{"compound": "Pb3SnMgTe5", "space_group": "R3m, #160", "system": "-3% [11-20] uniaxial strain", "method": "vdW-DF2", "average electron effective mass [m_e]": 0.22}
{"compound": "I-42d MgGeAs2(110) on I-42d CdGeAs2(110)", "method": "r²SCAN+rVV10 with HSE06 band edges", "remark": "not checked against measurements", "valence band step from CdGeAs2 to MgGeAs2 [eV]": -0.38, "conduction band step from CdGeAs2 to MgGeAs2 [eV]": 0.68}
{"compound": "ThFe2Ge2", "space_group": "I4/mmm", "system": "double counting: fixed, bands: r2scan, kelvin: 600", "method": "r²SCAN+DMFT at 600 K with a fixed double counting, paramagnetic", "charge gap of the paramagnetic DMFT solution [eV]": 0.0, "maximum persistent local moment μ_loc (one Cartesian component, paramagnetic DMFT) [μB]": 0.68, "highest DMFT-calculated instantaneous local moment along the quantization axis [μB]": 1.91}
{"compound": "Y3RuGa3", "space_group": "C2/m, #12", "method": "DFT (r2SCAN)", "maximum ρλ over the transport axes [×10⁻¹⁶ Ω m²]": 56.1}
{"compound": "ZrCoIrIn", "space_group": "F-43m, #216", "method": "DFT (r2SCAN)", "Zr 4d PDOS at EF (states/eV/Zr atom)": 0.36, "Co 3d PDOS at EF (states/eV/Co atom)": 0.25, "Ir 5d PDOS at EF (states/eV/Ir atom)": 0.27, "In 5s PDOS at EF (states/eV/In atom)": 0.022, "In 5p PDOS at EF (states/eV/In atom)": 0.21}
{"compound": "Sr2CoN", "space_group": "P4/mmm, #123", "method": "r²SCAN+rVV10", "ε′(633 nm)": 4.9, "ε″(633 nm)": 11}
{"compound": "beta-copper pyrophosphate", "method": "r²SCAN+U", "average Bader volume of Cu [Å3]": 10.0, "average Bader volume of P [Å3]": 2.7, "average Bader volume of O [Å3]": 13.6}
{"compound": "ordered Hf0.5Zr0.5O2", "space_group": "Pc, #7", "system": "(La(Hf)–Y(Zr)) defect complex, alloy in an ordered configuration", "method": "hybrid DFT (HSE06)", "total magnetisation (charge state 0) [μB]": 0, "total magnetisation (charge state -2) [μB]": 0}
{"compound": "Cu2MoSe4", "space_group": "P-42m", "system": "Mo on Se's site", "method": "hybrid DFT (HSE06)", "trap level Et − Ev (+1/0) [eV]": 0.50, "trap depth Ec − Et (+1/0) [eV]": 0.85, "trap level Et − Ev (0/−1) [eV]": 1.27, "trap depth Ec − Et (0/−1) [eV]": 0.08}
{"compound": "BaCdCO3F2", "space_group": "P63/m, #176", "method": "TASK", "average electron effective mass [m_e]": 0.58}
{"compound": "PrReOsSi2", "space_group": "I-4m2, #119", "method": "r²SCAN, with independent particles", "film extinction coefficient at 193 nm": 2.18, "Re(ñ) of the film at 193 nm": 2.40, "thickness needed to block 193 nm light to OD 3 [nm]": 47}
{"compound": "NbMo5", "space_group": "Cmmm, #65", "method": "DFT (r2SCAN)", "phonon cutoff energy [meV]": 34}
{"compound": "CuIn2AsTe2", "space_group": "I-4m2, #119", "system": "600 K", "method": "r²SCAN+rVV10", "single-grain lattice thermal conductivity κl (a axis, 100 nm grain) [W/(m K)]": 2.6, "lattice thermal conductivity κL of an individual 100 nm crystallite along the b axis [W/(m K)]": 2.6, "single-grain lattice thermal conductivity κl (c axis, 100 nm grain) [W/(m K)]": 1.6}
{"compound": "Mn(NH3)2Br2", "space_group": "C2/m, #12", "method": "r²SCAN+U+rVV10", "V/N [A^3/atom]": 12.7}
{"compound": "GaNbO4 (gallium niobate)", "space_group": "P2/c, #13", "method": "M06", "calculated smallest valence-to-conduction band gap at the same k-point [eV]": 5.645}
{"compound": "4H-silicon carbide", "system": "Ba(Si), site at 0 0 0, multiplicity 2, Wyckoff letter a", "method": "r²SCAN with HSE06 band edges", "trap level Et − Ev (+2/+1) [eV]": 0.78, "trap depth Ec − Et (+2/+1) [eV]": 2.36, "trap level Et − Ev (+1/0) [eV]": 1.21, "trap depth Ec − Et (+1/0) [eV]": 1.93, "trap level Et − Ev (0/−1) [eV]": 1.65, "trap depth Ec − Et (0/−1) [eV]": 1.50}
{"compound": "Ru2Re(NH3)10Cl10", "space_group": "C2/m", "method": "r²SCAN+rVV10", "first-neighbor distance r(N–H) [Å]": 1.02, "first-neighbor distance r(Ru–N) [Å]": 2.10, "first-neighbor distance r(H–Cl) [Å]": 2.16, "first-neighbor distance r(Ru–Cl) [Å]": 2.33, "first-neighbor distance r(Re–Cl) [Å]": 2.35}
{"compound": "CsAg3F6", "space_group": "P1", "method": "hybrid DFT (HSE06)", "largest sphere-integrated Ag moment magnitude [μB]": 0.58, "largest sphere-integrated F moment magnitude [μB]": 0.11}
{"compound": "SrLaAgZn", "space_group": "P4mm, #99", "method": "DFT (r2SCAN)", "zz component of the Sr electric-field-gradient tensor in its principal axis system [×10²¹ V/m²]": -1.71, "Sr quadrupolar asymmetry parameter ηQ": 0.00, "magnitude of the Sr quadrupole coupling constant [MHz]": 12.6, "highest Sr NQR frequency [MHz]": 2.10, "zz component of the La electric-field-gradient tensor in its principal axis system [×10²¹ V/m²]": 1.47, "La quadrupolar asymmetry parameter ηQ": 0.00}
{"compound": "SrLaAgSe3", "space_group": "Cmcm", "method": "DFT (r2SCAN)", "calculated energy gap [eV]": 1.97}
{"compound": "Cd5TeS4", "space_group": "I-4m2", "system": "(100) surface", "method": "r²SCAN+rVV10", "E_surf [J/m²]": 0.51}
{"compound": "CaAlSiH", "space_group": "P3m1, #156", "method": "DFT (r2SCAN)", "remark": "signs depend on the cell's orientation", "SHG coefficient d33 [pm/V]": 281, "SHG coefficient d31 [pm/V]": 48.5, "SHG coefficient d22 [pm/V]": 16.4}
{"compound": "Ba2CaIrO6 (100)", "space_group": "Fm-3m, #225", "system": "top layer CaIrO4, then O, from the bulk band edges", "method": "DFT (r2SCAN)", "surface ionisation energy [eV]": 4.62}
{"compound": "V2CoB2", "space_group": "P4/mbm, #127", "method": "DFT (r2SCAN)", "ΔEf [eV/atom]": -0.69}